Computed values

## fluorite-type mercuric fluoride, (111) surface plane, terminated by F over Hg, from the bulk band edges
r²SCAN results
surface electron affinity: 6.86 eV

## Ga8RuU2 in No. 123
r²SCAN results
shear modulus: 67.3 GPa
Young's modulus: 165 GPa
Poisson ratio: 0.23
density: 9.23 g/cm³
hydrostatic bulk modulus: 101 GPa
universal anisotropy index: 0.07

## AuRb4I2Cl in No. 10
HSE results
lattice constant a: 8.794 Å
lattice constant b: 5.059 Å
lattice constant c: 8.795 Å
density: 3.724 g/cm³
mean distance to the nearest neighbour: 3.520 Å

## GaInZn4O7 in No. 194, n-type conduction
r2SCAN + spin-orbit coupling results
Seebeck coefficient at 300 K (doping 1e+18 per cm³): -324 μV/K
Seebeck coefficient at 300 K (doping 1e+19 per cm³): -123 μV/K

## Ti2Zr3Mg in No. 123
PET-OMat-S (machine-learned potential) results
lowest optical phonon at the zone centre (negative if imaginary): 55.41 cm⁻¹

## C24H14N2O2Te2 in No. 14
LDA results
formation energy: -0.01 eV per atom

## AgSrP in No. 194, (10-11) surface plane, terminated by half a plane of Sr over Ag, from the bulk band edges
r²SCAN results
surface electron affinity: 1.70 eV

## NiPtNb2 in No. 11
r²SCAN results
mean distance from the Nb site to its 7 nearest neighbours: 2.722 Å

## CdCu2Sc3 in No. 123
r²SCAN results
interband ε2 (3 eV): 8.6
interband ε2 (5 eV): 9.1

## Ag2BaSiSe2S2 in No. 5
r2SCAN + spin-orbit coupling results
undoped Seebeck coefficient with scattering by density of states (600 K): -516 μV/K
undoped Seebeck coefficient with scattering by density of states (900 K): -315 μV/K

## ScYSe3 in No. 62, temperature: 300
HSE results
lattice thermal conductivity along c at 300 K by the Boltzmann equation in HSE06: 1.24 W/(m K)

## FePd2Cu in P4/mmm
rev-vdW-DF2 results
calculated band gap: 0.00 eV

## WSrLiF8 in No. 82
r2SCAN+U results
sizes of spin moments (with spin-orbit coupling, W): 0.50 μB
net spin moment (with spin-orbit coupling): 0.99 μB per formula unit

## ZnMgLi2H6 in No. 146, at a pressure of 12 GPa
GGA-PBEsol results
remark: doubtful: two programs disagree under PBEsol
birefringence (extraordinary less ordinary index): 0.035

## Al5Cu5Ca2 in No. 47
r²SCAN results
states at the Fermi level per eV per atom of its element (Ca 3d): 0.45
states at the Fermi level per eV per atom of its element (Cu 3d): 0.10
states at the Fermi level per eV per atom of its element (Al 3p): 0.39

## GaSbCl6 in No. 14
r2SCAN+rVV10 shifted to the HSE06 gap results
refractive index at 589 nm (at 39° from a): 1.85
refractive index at 589 nm (at 27° from c): 1.91
refractive index at 589 nm (along b): 1.97